DFT results

- Pb2Bi2O2S3 (C2/m): r2SCAN+rVV10 magnetic moment 0.00 μB per formula unit
- CoPt2 (C2/m): r²SCAN (remark: the magnetic order is undecided) net magnetic moment 2.71 μB per formula unit
- Zn3Ga (P6_3/mmc): PBEsol net magnetic moment 0.00 μB per formula unit
- Ba4Cu2Si21 (Ama2): r²SCAN magnetic moment 0.00 μB per formula unit